DFT results

At the r²SCAN level, Ni6La3P5 in Pmmn, No. 59 shows a resistivity times mean free path along worst axis of 40.3 ×10⁻¹⁶ Ω m².

At the GGA-PBEsol level, Ga2SiS in I-42d shows a formation energy of -0.3 eV per atom.

According to r2SCAN+SOC, n-type conduction in SnSr3Se4 in Pmm2, No. 25 (remark: The undoped crystal's own electrons and holes change the coefficient by 10 μV/K or more up to 10¹⁸ per cm³ at 900 K, and the second set's often at heavier doping and lower temperature too. Those values hang on the gap, and on giving electrons and holes the same relaxation time. r2SCAN usually makes a gap too narrow. HSE06 gives these bands a gap of 0.98 eV) has a highest power factor over relaxation time (with a coefficient of at least 100 microvolt per K, 900 K) of 15 ×10¹⁰ W/(m K² s).

According to r²SCAN, AlZn3Sc4 in R-3m, No. 166 has a plasma frequency of 3.52 eV, a rms Fermi velocity of 3.53 ×10⁵ m/s, a resistivity times mean free path of 15.8 ×10⁻¹⁶ Ω m², a lowest plasma frequency of 3.50 eV, a highest plasma frequency of 3.55 eV and a resistivity times mean free path along best axis of 15.7 ×10⁻¹⁶ Ω m².

At the r²SCAN level, B2 BePd shows a plasma frequency of 7.35 eV, a rms Fermi velocity of 6.76 ×10⁵ m/s and a resistivity times mean free path of 7.88 ×10⁻¹⁶ Ω m².

At the GGA-PBEsol level, the (110) surface of HfCu2In in Fm-3m (6.7 Å film) shows a surface energy of 1.7 J/m².

According to r²SCAN, PdMg5 in Pmma, No. 51 has an interband ε2 (3 eV) of 4.3 and an interband ε2 (5 eV) of 1.8.

At the r²SCAN level, Ag6In5Ga in Immm shows a colour CIELAB (L*) of 89, a colour CIELAB (a*) of 3, a colour CIELAB (b*) of -5 and a colour CIELAB (C*) of 6.

According to r2SCAN+rVV10, ZnNi2Ba2 in R-3m, No. 166 has an electrons outside the atoms per formula unit of 0.07.

At the HSE06 level, Fe2RuIrSr2Ge4 in C222, No. 21 shows a density of states within about 0.2 eV of the Fermi level of 0.337 states/eV per atom, a spin polarisation near the Fermi level of 25.15 % and a largest spin moment on one atom of 3.203 μB.

At the HISS level, diiron silicide in P-3m1, No. 164 (-0.5% biaxial strain in the (0001) plane) shows a calculated band gap of 0.0 eV.

According to r2SCAN+rVV10, C3H6F3O3SSe2 in P-1 has an electron density of states mass of 2.2 m_e, an effective density of conduction states at 300 K of 8.4e+19 per cm³, a distance to the next conduction band of 2.07 eV, a hole mass of 2.2 m_e, a hole density of states mass of 5.5 m_e and an effective density of valence states at 300 K of 3.2e+20 per cm³.